r²SCAN run on NbCo₅ in Cmmm finished: states at the Fermi level = 0.60 per eV per atom
r²SCAN run on MgZrAgSn in Pmmm finished: states at the Fermi level = 0.37 per eV per atom
r²SCAN run on Y₂Ag₂Al in Immm finished: states at the Fermi level = 0.70 per eV per atom
r²SCAN run on HfNi4Al in F-43m finished: states at the Fermi level = 0.61 per eV per atom
r²SCAN run on Ba2AlGe in Amm2 finished: states at the Fermi level = 0.33 per eV per atom
r²SCAN run on WNi₄Ru in Cmmm finished: states at the Fermi level = 0.92 per eV per atom
r²SCAN run on LiLuSn in P6₃mc finished: states at the Fermi level = 0.17 per eV per atom
r²SCAN+U run on Mn₆SbO₁₂ in R3̄ finished: states at the Fermi level = 0.20 per eV per atom
r²SCAN run on Ca₇Al₁₃ in P3̄m1 finished: states at the Fermi level = 0.45 per eV per atom
r²SCAN run on PtZn₂ in Immm finished: states at the Fermi level = 0.26 per eV per atom
r²SCAN run on Zr2TaNbGe2 in Immm finished: states at the Fermi level = 0.43 per eV per atom
r²SCAN run on Zr₆Co₂Ga in Immm finished: states at the Fermi level = 0.80 per eV per atom
r²SCAN run on Hf2Ni9Al in P4/mmm finished: states at the Fermi level = 0.38 per eV per atom
r²SCAN run on Pd₅Te₂ in C2/c finished: states at the Fermi level = 0.54 per eV per atom
r²SCAN run on CaTiPt₂Zn in I4̄m2 finished: states at the Fermi level = 0.78 per eV per atom
r²SCAN run on ScCoNiB₂ in I4̄m2 finished: states at the Fermi level = 0.36 per eV per atom
r²SCAN run on Mn₃FeSe₆ in R3 finished: states at the Fermi level = 0.34 per eV per atom
r²SCAN run on La2W2Si2C in C2/m finished: states at the Fermi level = 0.25 per eV per atom
r²SCAN run on Y2IrSi in P21/m finished: states at the Fermi level = 0.61 per eV per atom
r²SCAN run on Sc3AgAl2 in P4/mmm finished: states at the Fermi level = 0.67 per eV per atom
r²SCAN run on HfZrTiNi₂Pd₂As₄ in Pm finished: states at the Fermi level = 0.18 per eV per atom
r²SCAN run on Cu₃Ag₁₇ in P1 finished: states at the Fermi level = 0.25 per eV per atom
r²SCAN+rVV10 run on Y5RuSb2 in Pnma finished: states at the Fermi level = 0.73 per eV per atom
r²SCAN+rVV10 run on Ag₂BiTe₃ in Cmcm finished: states at the Fermi level = 0.52 per eV per atom